Simulation summary

MACE-MPA-0+D3(BJ) (machine-learned potential) run on ScInN2 in R-3m finished: cell volume (hexagonal axes) = 142.0 Å³, number of atoms in the cell = 12, volume per atom = 11.83 Å³
HISS run on ZrNb4VN6 in R3 finished: cell volume (hexagonal axes, Z = 3) = 370.2 Å³